Crystal & Space group & System & Functional & Remark & Energy of formation [eV per atom] \\
\hline
intermetallic Ta$_5$W & #12 & - & DFT-r2SCAN & - & -0.04 \\
Co5Cu2 & C2/m & - & DFT-PBEsol & - & 0.09 \\
intermetallic Mg$_4$La$_6$GaSn & #65 & (2+2) SL & SOGGA & doubtful: it includes the strain energy of another functional's geometry & -0.30 \\
intermetallic FePtNi$_{14}$ & #38 & - & MACE-MPA-0 (machine-learned potential) & - & -0.02 \\
intermetallic MgNb$_3$Mn$_3$Be$_5$ & #156 & - & DFT-r2SCAN & - & -0.02 \\
CuZn3O(PO4)2 & C2/m & - & DFT-r2SCAN & - & -1.92 \\
Tl2HgNpBr6 & R3 & - & r2SCAN+rVV10 & - & -1.15 \\
intermetallic LaAuCu$_4$ & #216 & - & DFT-PBEsol & - & -0.26 \\
cesium magnesium telluride Cs$_2$Mg$_3$Te$_4$ & #72 & - & r2SCAN+rVV10 & - & -1.23 \\
potassium nickel antimonide K$_2$NiSb$_2$ & #63 & - & DFT-r2SCAN & - & -0.44 \\
manganese vanadium oxide Mn$_3$V$_2$O$_{10}$ & #12 & - & r2SCAN+rVV10 & - & -2.19 \\
MgCrB4 & Pbam & - & DFT-r2SCAN & - & -0.30 \\
InAl$_2$PAs$_2$ & #71 & - & AM05 & - & -0.15 \\
ordered TlCu$_3$Se$_{1.5}$S$_{0.5}$ & #8 & - & DFT-r2SCAN & - & -0.25 \\
AgCu$_2$AsSe$_4$ & #121 & - & PET-MAD-S 1.6 (machine-learned potential) & - & -0.17 \\
CaNi4Zn8 & I4/mmm & - & DFT-r2SCAN & - & -0.27 \\
YScTa$_2$Ir$_4$Sb$_3$P & #6 & - & DFT-PBEsol & - & -0.73 \\
intermetallic La$_2$RhPt$_4$Ga$_3$ & #115 & - & DFT-r2SCAN & - & -0.96 \\
intermetallic Tl$_3$AlSn$_4$ & #65 & - & MS-PBEl & doubtful: it includes the strain energy of another functional's geometry & 0.04 \\
ScTiN2 & P4/mmm & - & DFT-PBEsol & - & -2.00 \\
LiAg3Hg2Si2Se8 & P1 & - & DFT-PBEsol & - & -0.36 \\
intermetallic Hf$_5$Ru$_6$Al & #71 & - & DFT-r2SCAN & - & -0.86 \\
Rb2Al2SnSi & P4mm & - & DFT-r2SCAN & - & -0.14 \\
nickel iridium selenide Ni$_3$IrSe$_8$ & #164 & - & r2SCAN+rVV10 & - & -0.35 \\